Mg3Ge2CN6 (No. 12) / GGA-PBEsol (remark: doubtful: it relaxed to a cell whose proportions differ from the given one's by over 8%) / electron band mass: 0.49 m_e